Calculated properties

PtIrSe₄ (P2/m) | r2SCAN+rVV10 | plasma frequency 3.69 eV | rms Fermi velocity 6.45 ×10⁵ m/s | resistivity times mean free path 24.2 ×10⁻¹⁶ Ω m² | lowest plasma frequency 2.95 eV | highest plasma frequency 4.04 eV | resistivity times mean free path along best axis 20.4 ×10⁻¹⁶ Ω m²
(001) Sr₃Zn₄ surface (Immm) | r2SCAN | surface energy 0.4 J/m2